Calculated properties

formula & space group & system & method & wavenumber of the lowest-lying optical phonon at the Brillouin zone centre (negative if imaginary) [cm⁻¹] \\
\hline
trigonal In₂Ga₂S₃Se & #156 & at 1.5 GPa & r2SCAN+D3(BJ) & 25.74 \\
rhombohedral SnGe₅C₂ & #160 & (0001) plane strained biaxially by +1.5%, remaining dimensions unchanged & PET-OMAD-S (machine-learned potential) & 47.16 \\
cubic AgCdIrH₆ & #216 & in the NaCdIrH₆ lattice & N12 & -308.0 \\
Y8Si5C & I-4 & +2.4% biaxial strain in the (001) plane, other dimensions held & PET-OMat-S (machine-learned potential) & 44.06 \\